Computed values

HSE12 gives Pt$_5$Co$_3$Fe$_2$ in P4/mmm (remark: another spin order may be lower) a total spin moment of 14.98 μB per formula unit.
r2SCAN+rVV10 predicts that NiMg$_4$Te$_4$ in R3m has a total spin moment of 0.00 μB per formula unit.
PBE+U predicts that Mn$_2$RuTaO$_8$ in Imm2 (remark: another spin order may be lower) has a total spin moment of 3.0 μB per formula unit.
DFT (PBE) gives NbON in Pmmn a total spin moment of 0.00 μB per formula unit.
BEEF-vdW gives ThCr2Si2-type TbFe2Ge2 a total spin moment of 6.94 μB per formula unit.
DFT (PBEsol) predicts that MnSe in Cmc2$_1$ has a total spin moment of 0.00 μB per formula unit.
r2SCAN+rVV10 gives InCdAgSe$_3$ in C222$_1$ a total spin moment of 0.00 μB per formula unit.
r2SCAN meta-GGA gives Co$_2$ICl$_3$ in C2 a total spin moment of 0.00 μB per formula unit.